Calculated properties

Cu<sub>4</sub>PtZr [F-43m]; DFT-r2SCAN; temperature coefficient of resistivity at 300 K: 0.36 % per K; electrical resistivity at 77 K: 3.6 micro-ohm cm; 8 nm wire resistivity at 300 K along the best of three axes: 55 micro-ohm cm; 300 K current-weighted mean free path of conduction electrons: 16 nm; Drude relaxation time at 300 K: 34 fs; electronic thermal conductivity from the Wiedemann–Franz law at 300 K: 35 W m⁻¹ K⁻¹
LaMg<sub>2</sub>Pd [Cmcm]; DFT-r2SCAN; temperature coefficient of resistivity at 300 K: 0.35 % per K; electrical resistivity at 77 K: 8.4 micro-ohm cm; 8 nm wire resistivity at 300 K along the best of three axes: 39 micro-ohm cm; 300 K current-weighted mean free path of conduction electrons: 5.3 nm; Drude relaxation time at 300 K: 11 fs; electronic thermal conductivity from the Wiedemann–Franz law at 300 K: 17 W m⁻¹ K⁻¹
AlPdY<sub>4</sub> [F-43m]; DFT-r2SCAN; temperature coefficient of resistivity at 300 K: 0.35 % per K; electrical resistivity at 77 K: 46 micro-ohm cm; 8 nm wire resistivity at 300 K along the best of three axes: 270 micro-ohm cm; 300 K current-weighted mean free path of conduction electrons: 1.8 nm; Drude relaxation time at 300 K: 8.3 fs; electronic thermal conductivity from the Wiedemann–Franz law at 300 K: 3.1 W m⁻¹ K⁻¹
ScSn<sub>2</sub> [I4<sub>1</sub>/amd]; DFT-r2SCAN; temperature coefficient of resistivity at 300 K: 0.35 % per K; electrical resistivity at 77 K: 5.4 micro-ohm cm; 8 nm wire resistivity at 300 K along the best of three axes: 40 micro-ohm cm; 300 K current-weighted mean free path of conduction electrons: 6.1 nm; Drude relaxation time at 300 K: 8.5 fs; electronic thermal conductivity from the Wiedemann–Franz law at 300 K: 24 W m⁻¹ K⁻¹